{"compound": "RbAgCuBr6", "space_group": "Cm", "method": "r²SCAN+rVV10", "hole mass (at 3° from the normal to the ab plane) [m_e]": 0.19, "hole mass (at 3° from a) [m_e]": 3.8}
{"compound": "Al6AsSb5", "space_group": "P3m1", "system": "lattice parameters set to Ga6AsSb5 values", "method": "LDA", "calculated band gap [eV]": 0.5}